First-principles data

| Formula | Symmetry | Method | Result |
|---|---|---|---|
| LaYO3 | No. 156 | GGA-PBE | volume of the unit cell (Z = 1) 76.73 Å³; volume per atom 15.35 Å³ |
| SrCa(O2)2 | No. 5 | r2SCAN meta-GGA | conventional cell volume 166.2 Å³; number of formula units Z 2 |
| Mo10B4AsP | I422 | HSE06 hybrid DFT | volume of the conventional unit cell (Z = 2) 396.4 Å³ |
| Ni2SnI6 | No. 160 | r²SCAN+rVV10 | volume of the conventional unit cell (hexagonal axes) 2671 Å³; number of formula units Z 9 |
| W2Ru2Cu3Ni | Pmmm | MACE-MPA-0 (machine-learned potential) | cell volume V (8 atoms) 106.1 Å³ |
| GdHfRu6B4 | No. 47 | r2SCAN meta-GGA | cell volume (12 atoms) 154.0 Å³ |
| TiIrZnGa | No. 216 | r2SCAN meta-GGA | unit cell volume (16 atoms) 229.6 Å³; volume per atom 14.35 Å³ |
| MnFe3AuN4 | No. 8 | r2SCAN meta-GGA | unit-cell volume 208.6 Å³; number of formula units Z 2; volume per atom 11.59 Å³ |